black phosphorus (P), uniaxial [100] strain of -0.75% | r²SCAN+D3(BJ) | density of states within about 0.2 eV of the Fermi level 0.016 states/eV per atom | energy relative to the unstrained cell 0.637 meV/atom | uniaxial stress, positive in tension -1.404 GPa
RhRu<sub>5</sub>Ta<sub>6</sub>, (100)-oriented film, ~12 Å slab cut parallel to the {110} planes of the tetragonal parent structure | HSE06 | density of states within about 0.2 eV of the Fermi level 0.609 states/eV per atom
orthorhombic AlGaInAs<sub>3</sub> [Imm2] | PET-OMAD-S+D3(BJ) (machine-learned potential) | elastic Debye temperature 283.2 K
monoclinic Ba<sub>2</sub>HOI [C2/m] | r²SCAN+rVV10 shifted to the HSE06 gap | refractive index at long wavelengths 1.91 | electronic permittivity 3.66 | refractive index at 589 nm 1.96 | birefringence at long wavelengths 0.034 | birefringence at 589 nm 0.038 | Abbe number 26
orthorhombic LiGeNbO<sub>5</sub> [Pnma] | r2SCAN | rms displacement at 298 K (Nb, a) 0.066 Å | rms displacement at 298 K (Nb, b) 0.064 Å | rms displacement at 298 K (Nb, c) 0.069 Å | rms displacement at 298 K (O, a) 0.099 Å | rms displacement at 298 K (O, b) 0.101 Å | rms displacement at 298 K (O, c) 0.090 Å
monoclinic Na<sub>2</sub>AmCO<sub>7</sub>P [P2<sub>1</sub>/m] | r2SCAN | computed band gap 0.55 eV
orthorhombic PdMo<sub>2</sub>Hf<sub>3</sub> [Cmmm] | r2SCAN | reflectance (450 nm) 44 % | reflectance (550 nm) 54 % | reflectance (633 nm) 55 % | reflectance (650 nm) 56 %
orthorhombic Zn<sub>3</sub>CaMgTe<sub>5</sub> [Imm2] | r2SCAN | lowest optical phonon at the zone centre (negative if imaginary) 20.36 cm⁻¹ | mean electronic relative permittivity 6.316 | long-wavelength refractive index (mean over directions) 2.513
monoclinic Bi<sub>3</sub>Cd<sub>2</sub>Ca<sub>2</sub> [C2/m] | r²SCAN+rVV10 | density 7.38 g/cm³ | energy above competing phases 13 meV/atom | cohesive energy 2.68 eV/atom | states at Fermi level 0.00 per eV per atom
orthorhombic CdDyCsTe<sub>3</sub> [Cmcm] | r²SCAN+rVV10 (remark: 4f levels left out) | gap slope with pressure -100 meV/GPa | computed gap slope with log volume 2.08 eV | computed least direct gap slope with log volume 0.99 eV | hydrostatic bulk modulus 20.8 GPa
rhombohedral Zr<sub>3</sub>SeS<sub>5</sub> [R3], (0001) in-plane biaxial strain of -0.5% | PET-OMAD-S+D3(BJ) (machine-learned potential) (remark: without LO-TO splitting) | highest zone-center phonon frequency 340 cm-1
orthorhombic rhodium trifluoride (RhF<sub>3</sub>) [Cmc2<sub>1</sub>] | r2SCAN | field gradient Vzz (Rh) -2.44 ×10²¹ V/m² | field gradient's asymmetry (Rh) 0.86
tetragonal Al<sub>3</sub>CuAs<sub>2</sub>Se<sub>2</sub> [P-4m2], fluorine replacing selenium (FSe) | HSE06 | transition level above valence band (+1/-1) 1.46 eV | transition level below conduction band (+1/-1) 0.57 eV
sinnerite (Cu<sub>6</sub>As<sub>4</sub>S<sub>9</sub>) | r2SCAN | distance to the next valence band 0.00 eV
rhombohedral InBAs<sub>2</sub> [R3m] | MACE-MPA-0 (machine-learned potential) | formation energy 0.24 eV/atom
orthorhombic aluminum oxychloride (AlOCl) [Pmmn] | r²SCAN+rVV10 | density 2.95 g/cm³ | energy above competing phases 5 meV/atom | cohesive energy 5.33 eV/atom; vs expt.: density 2.6 g/cm³ (powder, X-ray density, X-ray diffraction)
MoSTe/WSi<sub>2</sub>N<sub>4</sub> heterobilayer | r²SCAN+rVV10 with HSE06 band edges (remark: this method failed a lab check: barrier for holes) | hole barrier from the lower sheet into the upper -0.992 eV
Cs6ZnCoO5 [Cm] | r²SCAN+U+rVV10 | computed band gap 1.93 eV
Y5PtAu2 [Pbam] | r2SCAN | reflectance (450 nm) 44 % | reflectance (550 nm) 51 % | reflectance (633 nm) 54 % | reflectance (650 nm) 54 %
Sr2IrO3 [Immm], (100) surface, 5.5 Å film | HSE06 (remark: doubtful: it includes the strain energy of another functional's geometry) | surface energy 1.36 J/m2
tetragonal Rh<sub>2</sub>CaGeSi [P4/nmm] | r2SCAN | interband ε2 (3 eV) 8.8 | interband ε2 (5 eV) 6.5
monoclinic KBOF<sub>2</sub> [P2<sub>1</sub>/c], sulfur replacing fluorine (SF), Wyck. 4e, frac. coords [0.09, 0.72, 0.37] | HSE06 | transition level above valence band (0/-1) 3.83 eV | transition level below conduction band (0/-1) 4.28 eV
orthorhombic Al<sub>2</sub>Fe<sub>3</sub>Si<sub>4</sub> [Cmcm] | RPBE | net magnetic moment 0.00 μB/atom
gamma-barium pentafluoroaluminate [P2<sub>1</sub>] | r2SCAN (remark: signs depend on the cell's orientation) | Pockels coefficient (r41) -0.06 pm/V | Pockels coefficient (r52) 0.01 pm/V
monoclinic Zn<sub>3</sub>Au<sub>6</sub>Ni [P2<sub>1</sub>/m] | r2SCAN | electrons per atom (filled shells, Ni 3d) 9.0 | band centre from the Fermi level (filled shells, Ni 3d) -1.03 eV | electrons per atom (filled shells, Au 5d) 9.8 | band centre from the Fermi level (filled shells, Au 5d) -4.84 eV | electrons per atom (filled shells, Zn 3d) 10 | band centre from the Fermi level (filled shells, Zn 3d) -7.81 eV
tetragonal Pd<sub>5</sub>Hf<sub>4</sub>Ca [P4/mmm] | r2SCAN | states at Fermi level with spin-orbit coupling 0.80 per eV per atom
RbV2O4(IO3)3 [Ima2] | r2SCAN | electron mass (along a) 3.1 m_e | electron mass (along b) 6.0 m_e | electron mass (along c) 9.8 m_e
monoclinic sodium silicide (NaSi) [C2/c], at 300 kelvin | r2SCAN | lattice thermal conductivity within one 100 nm grain (a) 0.68 W/(m K) | lattice thermal conductivity within one 100 nm grain (b) 0.55 W/(m K) | lattice thermal conductivity within one 100 nm grain (c) 0.68 W/(m K)
orthorhombic CoSbS<sub>3</sub> [Pnma], sulfur vacancy defect (VS), 4c site (0.28, 0.25, 0.21), most favorable growth conditions for this defect | r²SCAN with HSE06 band edges (remark: further charges may be stable) | formation energy with Fermi level in mid gap 1.23 eV
tetragonal CoCrV [P4/nmm] | r2SCAN | colour CIELAB (L*) 81 | colour CIELAB (a*) 0.00 | colour CIELAB (b*) 0.00 | colour CIELAB (C*) 0.00
rhombohedral SnAuSe<sub>2</sub> [R-3m] | r²SCAN+rVV10 | interband ε2 (0.5 eV) 0.00 | interband ε2 (0.75 eV) 0.00 | interband ε2 (1 eV) 0.00 | interband ε2 (1.25 eV) 0.13 | interband ε2 (1.5 eV) 0.63 | interband ε2 (2 eV) 5.7
A15 AuV<sub>3</sub>, at the lattice parameters of V<sub>3</sub>Ga | r2SCAN (remark: without LO-TO splitting) | highest zone-center phonon frequency 317 cm-1